| Formula | Space group | Method | Result |
|---|---|---|---|
| BiSbSSe2 | Cm | rVV10 | conventional cell volume (20 atoms) 562.0 Å³ |
| B4P2AsSb | No. 115 | PBEsol | unit-cell volume 107.6 Å³; number of formula units Z 1; volume per atom 13.45 Å³ |
| CeCoNiBi2 | No. 129 | SevenNet-l3i5 (machine-learned potential) | unit cell volume (10 atoms) 216.8 Å³ |
| SrAgPd2Ga | I-4m2 | rVV10 | unit cell volume (10 atoms) 219.6 Å³; volume per atom 21.96 Å³ |
| Mg6SnAl | P4/mmm | r²SCAN+SOC | unit cell volume (Z = 1) 171.3 Å³ |
| Ca2BeN2 | No. 14 | r2SCAN | cell volume (20 atoms) 261.2 Å³; volume per atom 13.06 Å³ |
| Cr4Al13Ge4 | No. 216 | PBE | conventional cell volume 1350 Å³; number of formula units Z 4 |
| disodium diselenide (NaSe) | No. 194 | LDA | cell volume V (8 atoms) 188.6 Å³; volume per atom 23.58 Å³ |
| ordered In0.5Al0.5Se0.875S0.125 | No. 6 | rev-vdW-DF2 | unit cell volume 428.2 Å³; number of atoms in the cell 16; volume per atom 26.76 Å³ |
| aluminum orthotantalate (AlTaO4) | No. 109 | PET-OMAD-S (machine-learned potential) | unit-cell volume (24 atoms) 247.4 Å³ |
| LaPdSb | No. 194 | r2SCAN | unit cell volume 153.4 Å³; number of formula units Z 2 |
| Sc4NiSb4 | No. 2 | r2SCAN | volume of the unit cell 421.9 Å³; number of formula units Z 2 |
| IrPdGe | No. 194 | PBEsol | unit-cell volume (Z = 2) 85.98 Å³ |
| Ru3Cu2 | No. 164 | MACE-MPA-0 (machine-learned potential) | conventional cell volume 71.93 Å³; number of formula units Z 1 |
| A15-type V3Ge | - | r2SCAN | unit cell volume 106.2 Å³; number of formula units Z 2 |
| NaAuSn | No. 62 | r2SCAN | conventional cell volume 280.0 Å³; number of formula units Z 4 |
| NaCdAs | No. 61 | HSEsol | cell volume 526.3 Å³; number of atoms in the cell 24; volume per atom 21.93 Å³ |
| BaK2S2 | No. 164 | PBE+D3(BJ) | unit cell volume (5 atoms) 162.5 Å³; volume per atom 32.50 Å³ |
| NbSBr | R3m | r2SCAN | cell volume (hexagonal axes, Z = 12) 823.3 Å³ |
| La3Pt3Zn | No. 63 | r2SCAN | unit cell volume 665.6 Å³; number of formula units Z 4; volume per atom 23.77 Å³ |
| SrPd2BiP | No. 107 | r2SCAN | conventional cell volume (10 atoms) 219.2 Å³ |
| hexagonal Na3Bi | P63/mmc | r2SCAN | volume of the conventional unit cell (Z = 2) 246.0 Å³ |
| Mn3Co6Ga2Si | No. 164 | MACE-MPA-0 (machine-learned potential) | volume of the unit cell 138.6 Å³; number of formula units Z 1; volume per atom 11.55 Å³ |
| TaTiCo6 | No. 107 | SevenNet-0 (machine-learned potential) | unit-cell volume (Z = 2) 189.0 Å³ |
| ilmenite-type magnesium metagermanate | - | PET-OMat-S (machine-learned potential) | unit cell volume (hexagonal axes, 30 atoms) 303.1 Å³ |
| KLaMgCl6 | No. 143 | r²SCAN+rVV10 | cell volume V 210.9 Å³; number of atoms in the cell 9; volume per atom 23.43 Å³ |
| Ga2SiSe | No. 122 | PBEsol | conventional cell volume (Z = 4) 367.2 Å³ |
| Ba2Co2O5 | No. 15 | r²SCAN+U | cell volume V (36 atoms) 580.7 Å³; volume per atom 16.13 Å³ |
| Rb3Sb2Cl9 | P321 | LDA | conventional cell volume (14 atoms) 403.4 Å³; volume per atom 28.82 Å³ |
| HfMgZn4 | Pmma | PBE | volume of the unit cell 198.9 Å³; number of formula units Z 2 |
| iron disilicide (FeSi2) | No. 136 | PET-OMat-S (machine-learned potential) | unit-cell volume 89.00 Å³; number of atoms in the cell 6 |
| AlN | F-43m | r2SCAN | conventional cell volume (Z = 4) 83.90 Å³ |